Calculated properties

* Ga3 In1 La2 Zn4 (space group P-4m2, tetragonal): DFT (r2SCAN) states at the Fermi level 0.28 per eV per atom
* Cu5 Pd6 Sb1 (space group Cmmm, orthorhombic): DFT (r2SCAN) states at the Fermi level 0.30 per eV per atom
* Ca2 Ga4 Ni1 Pd3 (space group P-4m2, tetragonal): DFT (r2SCAN) states at the Fermi level 0.57 per eV per atom
* Mg2ZnSn2 (space group Ibam): DFT (r2SCAN) states at the Fermi level 0.36 per eV per atom
* Mo6 Te8 Y1 (space group R-3, rhombohedral): r²SCAN+rVV10 states at the Fermi level 0.55 per eV per atom
* Ag2 Au2 Pt1 (space group P-1, triclinic): DFT (r2SCAN) states at the Fermi level 0.27 per eV per atom
* Ag2 Pd1 Sr8 (space group C2/m, monoclinic): DFT (r2SCAN) states at the Fermi level 0.72 per eV per atom
* Ge2 Ni5 (space group C2/c, monoclinic): DFT (r2SCAN) states at the Fermi level 0.65 per eV per atom
* Ba2 Pd2 Sr1 (space group P4/mbm, tetragonal): DFT (r2SCAN) states at the Fermi level 0.29 per eV per atom
* fluorite-type ScH2 (space group Fm-3m): DFT (r2SCAN) states at the Fermi level 0.22 per eV per atom
* Nb2V3P2 (space group C2/m): DFT (r2SCAN) states at the Fermi level 0.77 per eV per atom
* Ba1 Mo3 Se3 (space group P63/m, hexagonal): DFT (r2SCAN) states at the Fermi level 0.35 per eV per atom